At the DFT-r2SCAN level, AgIn2Sn (P4/mmm) shows a distance to the convex hull of 120 meV/atom, an E_coh per atom of 2.66 eV per atom, an electronic DOS g(EF) of 0.36 per eV per atom, an unenhanced Sommerfeld coefficient γ of 3.44 mJ/(mol K²), a theoretical density of 8.03 g/cm3 and a formation enthalpy with spin-orbit coupling of 0.072 eV per atom.

According to DFT-r2SCAN, Pd4Cu3Ga (I4/mmm) has a distance to the convex hull of 0.0 meV/atom, an E_coh per atom of 4.21 eV per atom, an electronic DOS g(EF) of 0.24 per eV per atom, an unenhanced Sommerfeld coefficient γ of 4.64 mJ/(mol K²) and a theoretical density of 10.63 g/cm3.

At the DFT-r2SCAN level, Hf4Bi3 (I-43d) shows a distance to the convex hull of 121 meV/atom, an E_coh per atom of 4.73 eV per atom, an electronic DOS g(EF) of 0.69 per eV per atom, an unenhanced Sommerfeld coefficient γ of 11.41 mJ/(mol K²), a theoretical density of 13.3 g/cm3 and a formation enthalpy with spin-orbit coupling of -0.085 eV per atom.

According to DFT-r2SCAN, BaCu2Zn2As3 (Cmcm) has a distance to the convex hull of 34 meV/atom, an E_coh per atom of 3.18 eV per atom, an electronic DOS g(EF) of 0.31 per eV per atom, an unenhanced Sommerfeld coefficient γ of 5.84 mJ/(mol K²) and a theoretical density of 6.49 g/cm3.

According to r²SCAN+rVV10, Sr2N (R-3m) has a distance to the convex hull of 0.0 meV/atom, an E_coh per atom of 3.62 eV per atom, an electronic DOS g(EF) of 0.29 per eV per atom, an unenhanced Sommerfeld coefficient γ of 2.07 mJ/(mol K²) and a theoretical density of 3.57 g/cm3. When it is measured, the density is 3.547 g/cm³ (X-ray).

According to DFT-r2SCAN, CaLaMgZn (P4mm) has a distance to the convex hull of 35 meV/atom, an E_coh per atom of 2.49 eV per atom, an electronic DOS g(EF) of 0.88 per eV per atom, an unenhanced Sommerfeld coefficient γ of 8.36 mJ/(mol K²) and a theoretical density of 3.92 g/cm3.

According to DFT-r2SCAN, La6RuAg5 (Cmmm) has a distance to the convex hull of 34 meV/atom, an E_coh per atom of 3.95 eV per atom, an electronic DOS g(EF) of 0.92 per eV per atom, an unenhanced Sommerfeld coefficient γ of 25.9 mJ/(mol K²) and a theoretical density of 7.64 g/cm3.

At the DFT-r2SCAN level, FeNiRhGa (F-43m) shows a distance to the convex hull of 70 meV/atom, an E_coh per atom of 4.75 eV per atom, an electronic DOS g(EF) of 0.98 per eV per atom, an unenhanced Sommerfeld coefficient γ of 9.20 mJ/(mol K²) and a theoretical density of 9.42 g/cm3.

At the r²SCAN+U level, Ca8Fe5W3O24 (P-1) shows a distance to the convex hull of 11 meV/atom, an electronic DOS g(EF) of 0.11 per eV per atom, an unenhanced Sommerfeld coefficient γ of 10.4 mJ/(mol K²), a theoretical density of 5.53 g/cm3 and a density of states at the Fermi energy including spin-orbit interaction of 0.11 per eV per atom.

According to DFT-r2SCAN, Zr4NiCu (P4/mcc) has a distance to the convex hull of 6 meV/atom, an E_coh per atom of 5.43 eV per atom, an electronic DOS g(EF) of 0.91 per eV per atom, an unenhanced Sommerfeld coefficient γ of 12.90 mJ/(mol K²) and a theoretical density of 7.22 g/cm3.

At the DFT-r2SCAN level, Ta5Cr (C2/m) shows a distance to the convex hull of 78 meV/atom, an E_coh per atom of 7.14 eV per atom, an electronic DOS g(EF) of 1.10 per eV per atom, an unenhanced Sommerfeld coefficient γ of 15.54 mJ/(mol K²), a theoretical density of 15.57 g/cm3 and a formation enthalpy with spin-orbit coupling of 0.064 eV per atom.

According to DFT-r2SCAN, CaYPt2Ga4 (Amm2) has a distance to the convex hull of 8 meV/atom, an E_coh per atom of 4.54 eV per atom, an electronic DOS g(EF) of 0.40 per eV per atom, an unenhanced Sommerfeld coefficient γ of 7.60 mJ/(mol K²), a theoretical density of 8.92 g/cm3 and a formation enthalpy with spin-orbit coupling of -0.918 eV per atom.